## LaIrIn3 [I4mm, no. 107]
DFT-LDA results
volume of the unit cell (Z = 2): 232.7 Å³

## Sc2TcBe [Fm-3m]
r2SCAN meta-GGA results
volume of the unit cell: 263.7 Å³
number of formula units Z: 4

## CaAgF4 [I4/mcm, no. 140]
DFT (PBEsol) results
volume of the unit cell (24 atoms): 327.2 Å³
volume per atom: 13.63 Å³

## InBr3 (indium tribromide) [C2/m, no. 12]
PBE+D3(BJ) results
volume of the unit cell (Z = 4): 503.8 Å³